BaAg$_{5}$Al$_{7}$ [Imm2] by r2SCAN → plasma energy ħω_p 4.60 eV, RMS Fermi velocity 8.04 ×10⁵ m/s, resistivity–mean free path product (ρλ) 19.5 ×10⁻¹⁶ Ω m², smallest intraband plasma frequency 4.30 eV, Drude plasma energy (maximum over directions) 5.10 eV, product of bulk resistivity and mean free path (ρ$_{0λ}$) along the optimal axis 15.9 ×10⁻¹⁶ Ω m²
Y4Se3S [Pm-3m] by r2SCAN → plasma energy ħω_p 6.31 eV, RMS Fermi velocity 8.54 ×10⁵ m/s, resistivity–mean free path product (ρλ) 11.1 ×10⁻¹⁶ Ω m²
Eu$_{4}$N$_{2}$HBr [R$\bar{3}$m] by r2SCAN → plasma energy ħω_p 0.98 eV, RMS Fermi velocity 0.96 ×10⁵ m/s, resistivity–mean free path product (ρλ) 67.5 ×10⁻¹⁶ Ω m², smallest intraband plasma frequency 0.38 eV, Drude plasma energy (maximum over directions) 1.18 eV, product of bulk resistivity and mean free path (ρ$_{0λ}$) along the optimal axis 50.8 ×10⁻¹⁶ Ω m²
Dy$_{3}$Ir$_{3}$Ga$_{8}$ [Immm] by r2SCAN → plasma energy ħω_p 2.89 eV, RMS Fermi velocity 3.61 ×10⁵ m/s, resistivity–mean free path product (ρλ) 23.4 ×10⁻¹⁶ Ω m², smallest intraband plasma frequency 2.16 eV, Drude plasma energy (maximum over directions) 3.20 eV, product of bulk resistivity and mean free path (ρ$_{0λ}$) along the optimal axis 19.7 ×10⁻¹⁶ Ω m²
Ti3Ir2Pt [P4/mmm] by r2SCAN → plasma energy ħω_p 4.58 eV, RMS Fermi velocity 4.12 ×10⁵ m/s, resistivity–mean free path product (ρλ) 10.6 ×10⁻¹⁶ Ω m², smallest intraband plasma frequency 3.74 eV, Drude plasma energy (maximum over directions) 4.95 eV, product of bulk resistivity and mean free path (ρ$_{0λ}$) along the optimal axis 8.82 ×10⁻¹⁶ Ω m²
Ba$_{2}$AuP$_{2}$ [C2/m] by r²SCAN+rVV10 → plasma energy ħω_p 0.48 eV, RMS Fermi velocity 2.66 ×10⁵ m/s, resistivity–mean free path product (ρλ) 653 ×10⁻¹⁶ Ω m², smallest intraband plasma frequency 0.26 eV, Drude plasma energy (maximum over directions) 0.70 eV, product of bulk resistivity and mean free path (ρ$_{0λ}$) along the optimal axis 352 ×10⁻¹⁶ Ω m²
Y$_{4}$GeAs$_{2}$ [I$\bar{4}$2d] by r2SCAN → plasma energy ħω_p 1.88 eV, RMS Fermi velocity 2.46 ×10⁵ m/s, resistivity–mean free path product (ρλ) 37.9 ×10⁻¹⁶ Ω m², smallest intraband plasma frequency 1.86 eV, Drude plasma energy (maximum over directions) 1.91 eV, product of bulk resistivity and mean free path (ρ$_{0λ}$) along the optimal axis 36.9 ×10⁻¹⁶ Ω m²
Zr$_{3}$Ni$_{6}$P$_{5}$ [Pmmn] by r2SCAN → plasma energy ħω_p 2.69 eV, RMS Fermi velocity 2.91 ×10⁵ m/s, resistivity–mean free path product (ρλ) 21.2 ×10⁻¹⁶ Ω m², smallest intraband plasma frequency 2.10 eV, Drude plasma energy (maximum over directions) 3.46 eV, product of bulk resistivity and mean free path (ρ$_{0λ}$) along the optimal axis 13.6 ×10⁻¹⁶ Ω m²
Ba$_{2}$PtZn$_{3}$Sn$_{4}$ [P$\bar{4}$m2] by r2SCAN → plasma energy ħω_p 4.50 eV, RMS Fermi velocity 7.36 ×10⁵ m/s, resistivity–mean free path product (ρλ) 19.3 ×10⁻¹⁶ Ω m², smallest intraband plasma frequency 2.70 eV, Drude plasma energy (maximum over directions) 5.17 eV, product of bulk resistivity and mean free path (ρ$_{0λ}$) along the optimal axis 14.8 ×10⁻¹⁶ Ω m²
LuMg$_{3}$Rh$_{4}$ [R$\bar{3}$m] by r2SCAN → plasma energy ħω_p 5.52 eV, RMS Fermi velocity 6.40 ×10⁵ m/s, resistivity–mean free path product (ρλ) 10.7 ×10⁻¹⁶ Ω m², smallest intraband plasma frequency 5.22 eV, Drude plasma energy (maximum over directions) 5.66 eV, product of bulk resistivity and mean free path (ρ$_{0λ}$) along the optimal axis 10.3 ×10⁻¹⁶ Ω m²
ZrTi$_{2}$Mn [Immm] by r2SCAN → plasma energy ħω_p 3.80 eV, RMS Fermi velocity 3.91 ×10⁵ m/s, resistivity–mean free path product (ρλ) 13.9 ×10⁻¹⁶ Ω m², smallest intraband plasma frequency 3.64 eV, Drude plasma energy (maximum over directions) 3.89 eV, product of bulk resistivity and mean free path (ρ$_{0λ}$) along the optimal axis 13.1 ×10⁻¹⁶ Ω m²
CaCu$_{6}$Zn$_{6}$ [Immm] by r2SCAN → plasma energy ħω_p 5.51 eV, RMS Fermi velocity 7.39 ×10⁵ m/s, resistivity–mean free path product (ρλ) 12.9 ×10⁻¹⁶ Ω m², smallest intraband plasma frequency 5.19 eV, Drude plasma energy (maximum over directions) 6.04 eV, product of bulk resistivity and mean free path (ρ$_{0λ}$) along the optimal axis 11.3 ×10⁻¹⁶ Ω m²
AgTaTe4 [P-1] by r²SCAN+rVV10 → plasma energy ħω_p 1.30 eV, RMS Fermi velocity 3.07 ×10⁵ m/s, resistivity–mean free path product (ρλ) 95.9 ×10⁻¹⁶ Ω m², smallest intraband plasma frequency 1.03 eV, Drude plasma energy (maximum over directions) 1.55 eV, product of bulk resistivity and mean free path (ρ$_{0λ}$) along the optimal axis 72.2 ×10⁻¹⁶ Ω m²
Ba$_{2}$LaIn$_{2}$Sb$_{4}$ [C2/m] by r²SCAN+rVV10 → plasma energy ħω_p 2.18 eV, RMS Fermi velocity 4.03 ×10⁵ m/s, resistivity–mean free path product (ρλ) 47.4 ×10⁻¹⁶ Ω m², smallest intraband plasma frequency 1.27 eV, Drude plasma energy (maximum over directions) 2.84 eV, product of bulk resistivity and mean free path (ρ$_{0λ}$) along the optimal axis 32.7 ×10⁻¹⁶ Ω m²
InGa$_{6}$Al [Amm2] by r2SCAN → plasma energy ħω_p 10.12 eV, RMS Fermi velocity 13.6 ×10⁵ m/s, resistivity–mean free path product (ρλ) 6.77 ×10⁻¹⁶ Ω m², smallest intraband plasma frequency 8.98 eV, Drude plasma energy (maximum over directions) 10.82 eV, product of bulk resistivity and mean free path (ρ$_{0λ}$) along the optimal axis 5.96 ×10⁻¹⁶ Ω m²
ScMgRh$_{2}$ [P4/mmm] by r2SCAN → plasma energy ħω_p 5.59 eV, RMS Fermi velocity 7.17 ×10⁵ m/s, resistivity–mean free path product (ρλ) 11.7 ×10⁻¹⁶ Ω m², smallest intraband plasma frequency 5.39 eV, Drude plasma energy (maximum over directions) 5.97 eV, product of bulk resistivity and mean free path (ρ$_{0λ}$) along the optimal axis 10.4 ×10⁻¹⁶ Ω m²